## monoclinic La2YScO6 [P21/c, #14], hole carriers
HSE06 + SOC results
thermoelectric power (TEP) at 300 K with doping of 1e+18 per cubic centimetre: 720 μV K⁻¹
thermoelectric power (TEP) at 300 K with doping of 1e+19 per cubic centimetre: 522 μV K⁻¹
thermoelectric power (TEP) at 300 K with doping of 1e+20 per cubic centimetre: 326 μV K⁻¹
thermoelectric power (TEP) at 300 K with doping of 1e+21 per cubic centimetre: 151 μV K⁻¹

## monoclinic KV3O8 [P21/m, #11], hole carriers
r²SCAN + SOC results
remark: The holes are so heavy that they may hop rather than move in bands, which the calculation assumes
thermoelectric power (TEP) at 300 K with doping of 1e+18 per cubic centimetre: 741 μV K⁻¹
thermoelectric power (TEP) at 300 K with doping of 1e+19 per cubic centimetre: 543 μV K⁻¹
thermoelectric power (TEP) at 300 K with doping of 1e+20 per cubic centimetre: 346 μV K⁻¹
thermoelectric power (TEP) at 300 K with doping of 1e+21 per cubic centimetre: 158 μV K⁻¹

## monoclinic Cu2In2SeS3 [C2, #5], hole carriers
HSE06 + SOC results
thermoelectric power (TEP) at 300 K with doping of 1e+18 per cubic centimetre: 577 μV K⁻¹
thermoelectric power (TEP) at 300 K with doping of 1e+19 per cubic centimetre: 381 μV K⁻¹
thermoelectric power (TEP) at 300 K with doping of 1e+20 per cubic centimetre: 198 μV K⁻¹
thermoelectric power (TEP) at 300 K with doping of 1e+21 per cubic centimetre: 67 μV K⁻¹

## orthorhombic AsPO4 [Pnma, #62], conduction electrons
r²SCAN + SOC results
thermoelectric power (TEP) at 300 K with doping of 1e+18 per cubic centimetre: -654 μV K⁻¹
thermoelectric power (TEP) at 300 K with doping of 1e+19 per cubic centimetre: -456 μV K⁻¹
thermoelectric power (TEP) at 300 K with doping of 1e+20 per cubic centimetre: -259 μV K⁻¹
thermoelectric power (TEP) at 300 K with doping of 1e+21 per cubic centimetre: -83 μV K⁻¹

## monoclinic BiSb3Te6 [Cm, #8], hole carriers
HSE06 + SOC results
thermoelectric power (TEP) at 300 K with doping of 1e+18 per cubic centimetre: 319 μV K⁻¹
thermoelectric power (TEP) at 300 K with doping of 1e+19 per cubic centimetre: 259 μV K⁻¹
thermoelectric power (TEP) at 300 K with doping of 1e+20 per cubic centimetre: 110 μV K⁻¹
thermoelectric power (TEP) at 300 K with doping of 1e+21 per cubic centimetre: 17 μV K⁻¹

## monoclinic YCd4O(BO3)3 [Cm, #8], conduction electrons
r²SCAN + SOC results
thermoelectric power (TEP) at 300 K with doping of 1e+18 per cubic centimetre: -376 μV K⁻¹
thermoelectric power (TEP) at 300 K with doping of 1e+19 per cubic centimetre: -188 μV K⁻¹
thermoelectric power (TEP) at 300 K with doping of 1e+20 per cubic centimetre: -56 μV K⁻¹

## SnF4 [I4/mmm], electrons
r²SCAN + SOC results
thermoelectric power (TEP) at 300 K with doping of 1e+18 per cubic centimetre: -421 μV K⁻¹
thermoelectric power (TEP) at 300 K with doping of 1e+19 per cubic centimetre: -229 μV K⁻¹
thermoelectric power (TEP) at 300 K with doping of 1e+20 per cubic centimetre: -77 μV K⁻¹

## monoclinic BaAl2As2 [P21/c, #14], conduction electrons
r²SCAN + SOC results
thermoelectric power (TEP) at 300 K with doping of 1e+18 per cubic centimetre: -514 μV K⁻¹
thermoelectric power (TEP) at 300 K with doping of 1e+19 per cubic centimetre: -321 μV K⁻¹
thermoelectric power (TEP) at 300 K with doping of 1e+20 per cubic centimetre: -154 μV K⁻¹
thermoelectric power (TEP) at 300 K with doping of 1e+21 per cubic centimetre: -47 μV K⁻¹